Computed values

formula  space group  functional  result
NaYCoWO6  P21  r2SCAN+U  distance to the next valence band of its spin 0.00 eV
TcOF2  Pnna, No. 52  r²SCAN  distance to the next valence band of its spin 0.00 eV
CaW(PO4)2  C2/m, No. 12  r2SCAN+U  distance to the next valence band of its spin 0.59 eV
Eu4Mg3H14  P-62m, No. 189  r²SCAN  distance to the next valence band of its spin 0.00 eV; distance to the valence top of the other spin 2.47 eV
Ca3CrTa3N8  R-3m, No. 166  r²SCAN  distance to the next valence band of its spin 0.22 eV
AgCuZnF6  P-31c, No. 163  r²SCAN  distance to the next valence band of its spin 0.00 eV
Ca7CoN6  Pbcn, No. 60  r²SCAN  distance to the next valence band of its spin 0.00 eV
Na3MnIn3Cl8  R-3m, No. 166  r2SCAN+U+rVV10  distance to the next valence band of its spin 0.00 eV
K3Cu2HP4O14  P-1, No. 2  r²SCAN  distance to the next valence band of its spin 0.00 eV
KCe2InBr8  P2/m, No. 10  r2SCAN+U  distance to the next valence band of its spin 0.07 eV
Cs2Ce2PaSe6  C2/m  r2SCAN+rVV10  distance to the next valence band of its spin 1.80 eV; distance to the valence top of the other spin 0.21 eV
MnGa2Se2S2  C2, No. 5  r²SCAN  distance to the next valence band of its spin 0.07 eV
KFeAlF6  C2/c  r2SCAN+U  distance to the next valence band of its spin 0.00 eV; distance to the valence top of the other spin 1.90 eV
CuWO4  P-1, No. 2  r²SCAN  distance to the next valence band of its spin 0.00 eV
PdRuO4  P2_1/c, No. 14  r²SCAN  distance to the next valence band of its spin 0.00 eV
Ba3MgRuIrO9  P-3m1, No. 164  r²SCAN  distance to the next valence band of its spin 0.00 eV